PBEsol gives TiSiC$_{2}$ in R3m, No. 160 (+1.5% equibiaxial strain in (0001)) a C33 of 348.8 GPa, a C44 of 35.13 GPa, a strain energy of 6.234 meV per atom, a mean in-plane stress σ$_{∥}$ (positive = tensile) of 5.748 GPa, a Poisson's ratio from the Hill-averaged bulk and shear moduli of 0.321 and a polycrystalline longitudinal sound velocity of 8.757 km/s.
r2SCAN+rVV10 gives α-tin(II) selenide an energy per unit area required to peel a layer from the bulk of 30.1 meV/Å^2 and an exfoliation energy without dispersion correction of 15.0 meV/Å^2.
r2SCAN+U predicts that NiSnF6 in R-3 has a density of 4.68 g/cc and a formation energy ΔE$_{cp}$ relative to the most competing phases of -72 meV per atom.
the Bethe-Salpeter equation (on r2SCAN's bands, from G0W0's gap) gives NaBO2 in I-42d (gap: G0W0) a theoretical optical gap (first bright exciton, based on the G₀W₀ band gap) of 9.05 eV.
r2SCAN gives cubic strontium zirconium oxide in Pm$\bar{3}$m, No. 221 a density of 5.29 g/cc and a formation energy ΔE$_{cp}$ relative to the most competing phases of 40 meV per atom. When SrZrO3 (Pm-3m) is measured, the density is 5.48 g/cm³ (cubic, theoretical density).
r2SCAN, of the electrons alone, at long wavelengths gives nitronium hexafluorobromate ((NO$_{2}$)BrF$_{6}$) in C2/m, No. 12 an index of refraction of 1.556 and a birefringence δ of 0.042.
r2SCAN gives HfCu2 in P6/mmm an E$_{form}$ of -0.14 eV per atom.
HSE06 predicts that YAl3Ga2N6 in P3m1 (-1.2% biaxial strain in the (0001) plane) has a theoretical lowest direct bandgap of 2.051 eV.